Task: estimate the DFT-LDA result for monoclinic molybdenum diarsenide (space group C2/m, #12) (+3.6% biaxial strain in the (001) plane, other dimensions held).
Answer: computed energy band gap 0.0 eV
As measured, unstrained MoAs2 (C2/m) has a band gap of 0 eV (a metal, no gap).

Q: What does r2SCAN+rVV10 with HSE06 band edges give for Si$_2$CN$_4$ (100) (Aea2) on a silica (10-11) (P3$_2$21) substrate, lattice match 2?
A: The VBM of the film relative to the substrate is 1.99 eV and the CBM of the film relative to the substrate is -0.105 eV.

Q: What does EV93 give for Al incorporated on the Ni sublattice in hexagonal Mn$_5$Ni (space group P-62m, #189) (16.7% Al)?
A: The D(E) averaged from about 0.4 eV below to about 0.4 eV above E$_F$ is 1.244 states/eV per atom.

Q: What does r2SCAN+rVV10 give for I4/mcm V5Si3(100) on P-6m2 MoC(10-10)?
A: The interface separation energy is 5.37 J m-2, the minimum interfacial distance is 1.95 Å and the ΔΦ (film relative to the substrate) is -1.57 eV.